{"compound": "rhombohedral Ti₂Cr₃Co", "space_group": "R3̄m, no. 166", "method": "r²SCAN", "real part of the dielectric constant at a wavelength of 633 nm": 1.2, "absorptive part ε2 of the complex permittivity for 633 nm light": 33}
{"compound": "tetragonal Sr₄YZn₅", "space_group": "P4/mmm, no. 123", "method": "r²SCAN", "real part of the dielectric constant at a wavelength of 633 nm": -5.4, "absorptive part ε2 of the complex permittivity for 633 nm light": 12}
{"compound": "monoclinic HfNbS₄", "space_group": "C2/m, no. 12", "method": "r²SCAN+rVV10", "real part of the dielectric constant at a wavelength of 633 nm": 8.2, "absorptive part ε2 of the complex permittivity for 633 nm light": 8.5}
{"compound": "tetragonal SrCa₂Mg", "space_group": "P4/mmm, no. 123", "method": "r²SCAN", "real part of the dielectric constant at a wavelength of 633 nm": -9.7, "absorptive part ε2 of the complex permittivity for 633 nm light": 5.5}
{"compound": "cubic YIrBi", "space_group": "F4̄3m, no. 216", "method": "r²SCAN+rVV10", "real part of the dielectric constant at a wavelength of 633 nm": 11, "absorptive part ε2 of the complex permittivity for 633 nm light": 10}
{"compound": "tetragonal VRh₅Zn₂", "space_group": "I4/mmm, no. 139", "method": "r²SCAN", "real part of the dielectric constant at a wavelength of 633 nm": -11, "absorptive part ε2 of the complex permittivity for 633 nm light": 43}
{"compound": "tetragonal ErNi₂Ge₂", "space_group": "I4/mmm, no. 139", "method": "r²SCAN", "absorptive part ε2 of the complex permittivity for 633 nm light": 9.9}
{"compound": "tetragonal Sr₂Sb", "space_group": "I4/mmm, no. 139", "method": "r²SCAN+rVV10", "real part of the dielectric constant at a wavelength of 633 nm": 8.5, "absorptive part ε2 of the complex permittivity for 633 nm light": 3.2}
{"compound": "rhombohedral Au₂AlSn", "space_group": "R3̄m, no. 166", "method": "r²SCAN", "real part of the dielectric constant at a wavelength of 633 nm": -25, "absorptive part ε2 of the complex permittivity for 633 nm light": 28}
{"compound": "tetragonal NbVAl₂", "space_group": "P4/mmm, no. 123", "method": "r²SCAN", "real part of the dielectric constant at a wavelength of 633 nm": -5.8, "absorptive part ε2 of the complex permittivity for 633 nm light": 21}
{"compound": "orthorhombic YIrSi₂", "space_group": "Cmcm, no. 63", "method": "r²SCAN", "real part of the dielectric constant at a wavelength of 633 nm": -2.9, "absorptive part ε2 of the complex permittivity for 633 nm light": 15}
{"compound": "monoclinic Cu₂In₂Sn", "space_group": "C2/c, no. 15", "method": "r²SCAN", "real part of the dielectric constant at a wavelength of 633 nm": -28, "absorptive part ε2 of the complex permittivity for 633 nm light": 30}
{"compound": "HfTaNb2", "space_group": "P4/mmm", "method": "r²SCAN", "real part of the dielectric constant at a wavelength of 633 nm": -9.0, "absorptive part ε2 of the complex permittivity for 633 nm light": 11}
{"compound": "rhombohedral Hf₂PS", "space_group": "R3m, no. 160", "method": "r²SCAN", "real part of the dielectric constant at a wavelength of 633 nm": -7.6, "absorptive part ε2 of the complex permittivity for 633 nm light": 24}
{"compound": "tetragonal Rh₂PtZn₃", "space_group": "P4/mmm, no. 123", "method": "r²SCAN", "real part of the dielectric constant at a wavelength of 633 nm": -2.7, "absorptive part ε2 of the complex permittivity for 633 nm light": 18}
{"compound": "orthorhombic Ba₃Ta₂S₇", "space_group": "Cmmm, no. 65", "method": "r²SCAN+rVV10", "real part of the dielectric constant at a wavelength of 633 nm": 6.3, "absorptive part ε2 of the complex permittivity for 633 nm light": 2.4}
{"compound": "rhombohedral Ag₈Ga₆Sn", "space_group": "R3̄, no. 148", "method": "r²SCAN", "real part of the dielectric constant at a wavelength of 633 nm": -25, "absorptive part ε2 of the complex permittivity for 633 nm light": 20}
{"compound": "hexagonal YPt₂In₃", "space_group": "P6/mmm, no. 191", "method": "r²SCAN", "real part of the dielectric constant at a wavelength of 633 nm": -0.05, "absorptive part ε2 of the complex permittivity for 633 nm light": 12}
{"compound": "tetragonal Mg₅Pd₄In", "space_group": "P4/mmm, no. 123", "method": "r²SCAN", "real part of the dielectric constant at a wavelength of 633 nm": -15, "absorptive part ε2 of the complex permittivity for 633 nm light": 14}
{"compound": "PdPt8Al2", "space_group": "C2/m", "method": "r²SCAN", "real part of the dielectric constant at a wavelength of 633 nm": -13, "absorptive part ε2 of the complex permittivity for 633 nm light": 23}
{"compound": "La2Ir3Si", "space_group": "R-3m", "method": "r²SCAN", "real part of the dielectric constant at a wavelength of 633 nm": -0.68, "absorptive part ε2 of the complex permittivity for 633 nm light": 22}
{"compound": "monoclinic La₄Bi₃N₂", "space_group": "C2/m, no. 12", "method": "r²SCAN+rVV10", "real part of the dielectric constant at a wavelength of 633 nm": 9.7, "absorptive part ε2 of the complex permittivity for 633 nm light": 7.1}
{"compound": "tetragonal Co₂WGa", "space_group": "P4/mmm, no. 123", "method": "r²SCAN", "real part of the dielectric constant at a wavelength of 633 nm": 2.7, "absorptive part ε2 of the complex permittivity for 633 nm light": 21}
{"compound": "Sc4Ni3Al16", "space_group": "P4/mmm", "method": "r²SCAN", "real part of the dielectric constant at a wavelength of 633 nm": 5.8, "absorptive part ε2 of the complex permittivity for 633 nm light": 24}